Simulation summary

lithium lead copper fluoride Li2PbCuF8 (space group Cmmm); r²SCAN+U; shortest Cu–F distance 1.86 Å; shortest Li–F distance 1.97 Å; shortest Pb–F distance 2.03 Å
Zr5Ni2Al (space group I4/mmm); DFT-r2SCAN; shortest Zr–Ni distance 2.75 Å; shortest Zr–Al distance 3.09 Å
Sr3Rh3Cu8 intermetallic (space group Immm); DFT-r2SCAN; closest Cu–Cu contact distance 2.40 Å; shortest Rh–Cu distance 2.48 Å; shortest Sr–Cu distance 2.96 Å
CaIrO4 (space group P21); DFT-r2SCAN; shortest Ir–O distance 1.85 Å; shortest Ca–O distance 2.25 Å
magnesium iron fluoride MgFeF4 (space group P-1); r²SCAN+U; shortest Mg–F distance 1.90 Å; shortest Fe–F distance 1.93 Å
Ta6V7 intermetallic (space group R-3m); DFT-r2SCAN; closest V–V contact distance 2.49 Å; closest Ta–Ta contact distance 2.55 Å
Sc6PdP2Se3 (space group C2/m); DFT-r2SCAN; shortest Sc–P distance 2.61 Å; shortest Sc–Pd distance 2.67 Å; shortest Sc–Se distance 2.71 Å
Nd4Ni3O8 (space group I4/mmm); r²SCAN+U; shortest Ni–O distance 1.99 Å; shortest Nd–O distance 2.33 Å
Y2Ni4PdGa3 intermetallic (space group P-4m2); DFT-r2SCAN; shortest Ni–Ga distance 2.37 Å; shortest Ni–Pd distance 2.51 Å; shortest Y–Ni distance 2.90 Å
LiDySn intermetallic (space group P63mc); DFT-r2SCAN; shortest Li–Sn distance 2.70 Å; shortest Li–Dy distance 3.10 Å
cesium cerium actinium selenide Cs3Ce2AcSe6 (space group C2/m); r²SCAN+rVV10; shortest Ce–Se distance 3.01 Å; shortest Ac–Se distance 3.11 Å; shortest Cs–Se distance 3.58 Å
silver antimonide AgSb (space group P-1); DFT-r2SCAN; closest Ag–Ag contact distance 2.80 Å; shortest Ag–Sb distance 2.85 Å
Mo2Mn5SiB2 (space group P4/mbm); DFT-r2SCAN; shortest Mn–B distance 2.14 Å; shortest Mn–Si distance 2.47 Å; shortest Mo–B distance 2.48 Å
lanthanum copper tin nitride LaCu2SnN (space group Cmcm); DFT-r2SCAN; shortest Cu–N distance 1.95 Å; shortest La–N distance 2.59 Å; shortest Cu–Sn distance 2.65 Å
V2Ni5Pt5 intermetallic (space group C2/m); DFT-r2SCAN; closest Ni–Ni contact distance 2.54 Å; shortest V–Ni distance 2.54 Å; shortest Ni–Pt distance 2.56 Å
rubidium yttrium plutonium selenide Rb4Y3PuSe8 (space group R-3m); r²SCAN+rVV10; shortest Y–Se distance 2.89 Å; shortest Pu–Se distance 2.93 Å; shortest Rb–Se distance 3.38 Å